formula	symmetry	case	theory	remark	result
ordered Ga0.25Al0.75Sb	No. 215	native Sb interstitial, in the growth environment that most promotes this defect	r²SCAN+rVV10 with HSE06 band edges	-	formation energy at the VBM for charge state +3 2.71 eV; formation energy at the VBM for charge state +2 2.92 eV; formation energy at the VBM for charge state +1 2.62 eV; formation energy at the VBM for charge state 0 3.32 eV; formation energy at the VBM for charge state -1 4.05 eV
AgAl4	I4/mmm	-	PBEsol	-	softest optical mode frequency at q = 0 (negative if unstable) 67.12 cm^-1
Lu2MgGe2	No. 127	-	r²SCAN	-	interband imaginary permittivity ε″ at 3 eV 15; interband imaginary permittivity ε″ at 5 eV 9.1
(110)-oriented HoIn3 surface	No. 221	terminated by 2 In over HoIn	r²SCAN	-	work function Φ 4.05 eV
Ba2Cu3O4F2	No. 139	evaluated at temperature T = 300 K	r²SCAN	-	50% thermal conductivity accumulation frequency 111 cm^-1; 90% thermal conductivity accumulation frequency 432 cm^-1
(001)-oriented CaRh2Sn2 surface	No. 129	terminated by Ca over Sn and, on the other side, terminated by Rh over 2 Sn	r²SCAN	-	surface energy γ̄ (mean of top and bottom surfaces) 1.09 J/m^2; mean tensile surface stress τ (in-plane average) 0.5 N/m
Zr2TiO6	No. 136	-	r²SCAN	-	first-neighbor distance r(Ti–O) 1.97 Å; first-neighbor distance r(Zr–O) 2.10 Å
ordered CdSe0.75S0.25	No. 31	antisite Se on the S sublattice, in the growth environment that most promotes this defect	r²SCAN+rVV10 with HSE06 band edges	-	formation energy at the VBM for charge state 0 -0.03 eV
CsYIn2Br6	No. 146	using the CsLaIn2Br6 cell parameters	HISS	without LO-TO splitting	highest-frequency Γ mode without LO–TO splitting 180 cm^-1
Pb2SnSe2Te	No. 164	+4.5% biaxial strain parallel to (10-10), zero out-of-plane strain	SevenNet-0 (machine-learned potential)	without LO-TO splitting	highest-frequency Γ mode without LO–TO splitting 132 cm^-1
Ba2MgO3	No. 15	-	r²SCAN	-	ρ_calc 5.43 g/cm3; energy relative to competing phases 31 meV atom⁻¹; cohesive energy E_c 5.18 eV per atom
YbAg3Cl6	No. 2	-	r²SCAN+rVV10	-	E_hull 4 meV atom⁻¹; cohesive energy E_c 3.32 eV per atom; ρ_calc 4.88 g/cm3; heat of formation with spin-orbit effects included -1.366 eV per atom